DFT results

Task: estimate the SevenNet-l3i5 (machine-learned potential) result for Nb2Mo5 (I4/mmm, #139) (under uniaxial strain of -0.8% in the [110] direction).
Answer: elastic strain energy 0.290 meV atom⁻¹ and σ (uniaxial, tension positive) -0.708 GPa

Task: estimate the DFT-r2SCAN result for MgSbF6 (R-3, #148) (remark: may be too low, without LO-TO splitting).
Answer: highest lattice vibrational frequency 562 1/cm

Q: What does r2SCAN and HSE06 give for NiAs-type MnSe?
A: The position of the strongest infrared absorption band is 143 1/cm, the intensity of the strongest IR band is 467 km/mol, the sum of infrared (IR) band intensities is 671 km/mol and the ωLO,max is 237 1/cm.

Q: What does DFT-r2SCAN give for La4PtSn3 (Pmm2, #25)?
A: The d ln μ/d ln V of the magnetic moment μ is -2.32 and the bulk modulus under hydrostatic loading is 62.4 GPa.

Q: What does DFT-r2SCAN give for RbCaRu2O8 (P-3m1, #164)?
A: The electronic density of states at the Fermi level N(EF) is 0.71 per eV per atom.

Task: estimate the r2SCAN+rVV10 result for Tl2NdBiS4 (P2/m, #10).
Answer: cell volume per atom 27.2 Å³/atom

Q: What does DFT-r2SCAN give for Mg3ZnIn (C2/m, #12) (remark: metallic, and in good metals electrons carry most of the heat)?
A: The K/μ is 2.66, the longitudinal speed of sound is 4.20 km s⁻¹, the shear wave velocity is 2.10 km s⁻¹, the mean sound speed is 2.36 km s⁻¹, the characteristic Debye temperature Θ is 255 K and the minimum lattice thermal conductivity is 0.62 W/(m·K).

Task: estimate the r2SCAN+rVV10 result for Y2Ru (I4/mmm, #139).
Answer: shear modulus of elasticity 31.2 GPa, Young modulus 80.6 GPa, Poisson ratio 0.29, crystal density 6.19 g/cm3, bulk modulus under hydrostatic loading 61.9 GPa and universal anisotropy index A^U 1.7

Q: What does DFT-r2SCAN give for Sr2Ag4Al3 (Fmmm)?
A: The plasma frequency ωp is 4.44 eV, the rms band velocity at the Fermi level is 5.83 ×10⁵ m/s, the ρ0λ product is 16.1 ×10⁻¹⁶ Ω m², the smallest principal plasma frequency is 4.30 eV, the maximum plasma frequency is 4.61 eV and the figure of merit ρλ along the optimal transport axis is 15.5 ×10⁻¹⁶ Ω m².

Q: What does r2SCAN+rVV10 shifted to the HSE06 gap give for Ag3VSe3S (R3m, #160)?
A: The zero-frequency electronic refractive index is 2.56, the ε_inf is 6.55, the index of refraction n for 589 nm light is 3.26, the long-wavelength refractive-index anisotropy is 0.006, the Δn at 589 nm is 0.015 and the photon energy hν at the 1 per micron onset of direct absorption is 2.04 eV.

Task: estimate the r2SCAN+rVV10 with HSE06 band edges result for Pn-3m SiC2N4(111) on Pnma TlAgTe(100).
Answer: valence band offset (SiC2N4 relative to TlAgTe) -2.05 eV and conduction band offset (SiC2N4 relative to TlAgTe) 2.64 eV

Q: What does r2SCAN+rVV10 give for SrInP (P3m1, #156)?
A: The mh (∥ ab) is 0.72 m_e and the hole effective mass along the c axis is 0.11 m_e.

Q: What does DFT-r2SCAN give for Sc4RhPt3 (P4/mmm, #123)?
A: The DOS(EF) (with SOC) is 0.53 per eV per atom and the cohesive energy with SOC is 5.81 eV atom⁻¹.

Task: estimate the r2SCAN with spin–orbit coupling result for TeSe3O (P1, #1) (remark: The undoped crystal's own electrons and holes change the coefficient by 10 μV/K or more up to 10¹⁸ per cm³ at 900 K, and the second set's often at heavier doping and lower temperature too. Those values hang on the gap, and on giving electrons and holes the same relaxation time. r2SCAN usually makes a gap too narrow. HSE06 gives these bands a gap of 1.97 eV).
Answer: thermopower S (undoped, best-conducting direction, 900 K) -510 μV/K, Seebeck coeff. (intrinsic, 2nd most conductive direction, 900 K) 231 μV/K and Seebeck coeff. (intrinsic, 3rd most conductive direction, 900 K) -147 μV/K

Task: estimate the GFN1-xTB (tight binding) result for MoSi7C8 (P3m1).
Answer: density of electronic states g(E) within roughly 0.4 eV on either side of the Fermi level 0.193 states/eV per atom, VRH shear modulus G 115.5 GPa, Hill-averaged Young's modulus 286.5 GPa, C11 365.1 GPa, C12 120.5 GPa and C13 78.77 GPa

Q: What does DFT-r2SCAN give for Sc3Au2Al3 (P-62m, #189)?
A: The absorptive part of the interband relative permittivity at 0.5 eV is 61, the absorptive part of the interband relative permittivity at 0.75 eV is 59, the absorptive part of the interband relative permittivity at 1 eV is 53, the absorptive part of the interband relative permittivity at 1.25 eV is 34, the absorptive part of the interband relative permittivity at 1.5 eV is 26 and the absorptive part of the interband relative permittivity at 2 eV is 19.

Task: estimate the r2SCAN+U shifted to the HSE06 gap result for Mn2FeTa6O18 (C2/m).
Answer: computed absorption onset relative to the band gap 0.35 eV, photon energy hν at the 10 per micron onset of direct absorption 3.48 eV, direct absorption coefficient at 589 nm 0.00 per μm and ideal solar conversion efficiency of a 0.5 micron thick PV cell without phonon-assisted absorption 4.0 %

Q: What does r2SCAN+rVV10 give for the orthorhombic Ni2Si(100)/B1 NdSb(100) interface?
A: The ideal work of separation is 2.25 J m⁻², the closest atomic contact across the interface is 2.49 angstrom and the contact potential difference (CPD) is 0.583 eV.

Q: What does r2SCAN+rVV10 give for C4H3CuI2N2 (P212121, #19)?
A: The E above hull is 299 meV atom⁻¹, the cohesive energy per atom is 4.47 eV atom⁻¹, the crystal density is 3.43 g/cm3 and the SOC-corrected formation energy is 0.071 eV atom⁻¹.

Q: What does DFT-r2SCAN give for Bi2GeO5 (Cm, #8)?
A: The mean atoms-in-molecules (AIM) charge on Bi is 1.92 e, the mean atoms-in-molecules (AIM) charge on Ge is 2.44 e and the mean atoms-in-molecules (AIM) charge on O is -1.26 e.

Q: What does DFT-r2SCAN give for α-Sc(0001) surface (terminated by Sc over Sc)?
A: The surface energy is 1.29 J m⁻².

Q: What does DFT-r2SCAN give for YScGe2O7 (C2, #5)?
A: The bulk modulus under hydrostatic loading is 130 GPa.

Q: What does PBE0 give for orthorhombic perovskite CaZrO3?
A: The ε_inf is 3.99, the lowest optical phonon frequency at Γ is 89 1/cm, the maximum zone-center phonon frequency with LO-TO splitting is 783 1/cm and the mean polar phonon frequency is 133 1/cm.

Task: estimate the r2SCAN+U result for Li4Cr3V3W2O16 (P1, #1).
Answer: E above hull 25 meV atom⁻¹ and crystal density 5.59 g/cm3

Task: estimate the DFT-PBEsol result for Fe3Nb3SO11 (P1) (middle pair) (remark: not the ground state; doubtful: the cells may differ in a second way, such as a distortion that only some of them made, so their differences needn't come from the stated change).
Answer: E_int of the pair (< 0 for attraction) 0.812 eV

Task: estimate the DFT-PBEsol result for AlVO4 (C2/m).
Answer: one-third of the trace of the high-frequency dielectric tensor 5.148 and direction-averaged n(0) 2.269

Task: estimate the DFT-r2SCAN result for La5Ru3Ga2 (I213, #199).
Answer: Ga NQCC (absolute value) 28.8 MHz and frequency of the uppermost Ga NQR line 14.4 MHz

Task: estimate the r2SCAN+rVV10 result for Ba3Sb2P (P-62m) (at 300 K).
Answer: phonon thermal conductivity in the a direction inside one 100 nm grain 1.2 W/(m·K), intragranular κ_lat along the b axis (grain size 100 nm) 1.2 W/(m·K) and single-grain lattice thermal conductivity κl (c axis, 100 nm grain) 1.7 W/(m·K)

Q: What does DFT-r2SCAN give for Sc2Th5S8 (Immm, #71)?
A: The computed Eg is 0.00 eV.

Q: What does r2SCAN shifted to the HSE06 gap give for CsMgPO4 (Pnma, #62)?
A: The zero-frequency electronic refractive index is 1.55, the ε_inf is 2.41, the index of refraction n for 589 nm light is 1.56, the long-wavelength refractive-index anisotropy is 0.007, the Δn at 589 nm is 0.007 and the Abbe number is 72.

Task: estimate the TASK result for Sn substituting for Bi in Nb5Bi (C2/m) (1 in 4).
Answer: density of electronic states g(E) within roughly 0.4 eV on either side of the Fermi level 0.705 states/eV per atom

Task: estimate the DFT-r2SCAN result for LaPtBN (P4/nmm, #129).
Answer: La-site Vzz -8.62 ×10²¹ V/m², EFG asymmetry parameter η at the La site 0.00, La NQCC (absolute value) 42.9 MHz, frequency of the uppermost La NQR line 9.20 MHz, B-site Vzz -1.69 ×10²¹ V/m² and EFG asymmetry parameter η at the B site 0.00